Compound, Symmetry, Case, Functional, Result
CuHg2InSe4, I-4, -, HISS, cell volume per atom 26.5 Å^3/atom
ordered ZnS0.4Te0.6 (100) surface, I-4m2, 8.2 Å thick layer, PBEsol, surface electron affinity 3.63 eV